Formula	Symmetry	Method	Result	observed
ScPd2Zn	Fm-3m	DFT (r2SCAN)	energy above hull 14 meV/atom; cohesive energy 4.22 eV/atom; states at Fermi level 0.56 per eV per atom; unenhanced Sommerfeld coefficient 5.32 mJ/(mol K²); density 8.52 g/cm³	-
BaLa2Mn3O9	P-3c1	r2SCAN+U	energy above hull 3 meV/atom; states at Fermi level 0.06 per eV per atom; unenhanced Sommerfeld coefficient 2.2 mJ/(mol K²); density 6.68 g/cm³	-
Y2Ag2Si3	Cmcm	DFT (r2SCAN)	energy above hull 0.0 meV/atom; cohesive energy 4.57 eV/atom; states at Fermi level 0.24 per eV per atom; unenhanced Sommerfeld coefficient 4.06 mJ/(mol K²); density 5.91 g/cm³	-
eta-carbide-type Ti3Cu3O	-	r2SCAN, harmonic, at constant volume	harmonic heat capacity at 298 K by r2SCAN 154.7 J/(mol K)	-
NaCl	-	DFT (r2SCAN)	isochoric heat capacity (50 K) 15.0 J/(mol K); isochoric heat capacity (100 K) 34.2 J/(mol K); isochoric heat capacity (200 K) 45.2 J/(mol K); isochoric heat capacity (298 K) 47.6 J/(mol K); isochoric heat capacity (600 K) 49.4 J/(mol K); isochoric heat capacity (1000 K) 49.6 J/(mol K)	heat capacity 49.71 J/(mol K) (298 K)
Y2NiAu	P2_1/m	DFT (r2SCAN)	energy above hull 22 meV/atom; cohesive energy 4.72 eV/atom; states at Fermi level 0.61 per eV per atom; unenhanced Sommerfeld coefficient 5.72 mJ/(mol K²); density 8.17 g/cm³; formation energy with spin-orbit coupling -0.668 eV/atom	-
Cr2ZnGa	I4/mmm	PBEsol+DMFT	electronic heat capacity coefficient γ 7.972 mJ/(mol K²)	-
VNi3Se4	Imm2	PBEsol+DMFT	electronic heat capacity coefficient γ 36.136 mJ/(mol K²)	-
MgAg6Ga	P4/mmm	DFT (r2SCAN)	energy above hull 21 meV/atom; cohesive energy 2.77 eV/atom; states at Fermi level 0.26 per eV per atom; unenhanced Sommerfeld coefficient 4.96 mJ/(mol K²); density 8.96 g/cm³	-
Sr2Cu4AuAs3	P-4m2	DFT (r2SCAN)	energy above hull 51 meV/atom; cohesive energy 3.69 eV/atom; states at Fermi level 0.26 per eV per atom; unenhanced Sommerfeld coefficient 6.1 mJ/(mol K²); density 7.51 g/cm³; formation energy with spin-orbit coupling -0.571 eV/atom	-
ScZr5Ni6	Immm	DFT (r2SCAN)	energy above hull 112 meV/atom; cohesive energy 5.38 eV/atom; states at Fermi level 0.85 per eV per atom; unenhanced Sommerfeld coefficient 24.1 mJ/(mol K²); density 7.30 g/cm³	-
V3S2Se4	P-3m1	PBEsol+DMFT	electronic heat capacity coefficient γ 39.303 mJ/(mol K²)	-
MoIr	Cmmm	PBEsol+DMFT	electronic heat capacity coefficient γ 4.100 mJ/(mol K²)	-
Ti6MnTe2	P-62m	DFT (r2SCAN)	energy above hull 40 meV/atom; cohesive energy 4.37 eV/atom; states at Fermi level 0.68 per eV per atom; unenhanced Sommerfeld coefficient 14.31 mJ/(mol K²); density 6.25 g/cm³; formation energy with spin-orbit coupling -0.376 eV/atom	-
MnCo3Sb12	R-3	DFT (r2SCAN)	energy above hull 29 meV/atom; cohesive energy 3.10 eV/atom; states at Fermi level 0.18 per eV per atom; unenhanced Sommerfeld coefficient 6.7 mJ/(mol K²); density 7.33 g/cm³; formation energy with spin-orbit coupling -0.104 eV/atom	-
CaHfSb2	R-3m	r2SCAN+rVV10, harmonic, at constant volume	harmonic heat capacity at 298 K by r2SCAN 96.4 J/(mol K)	-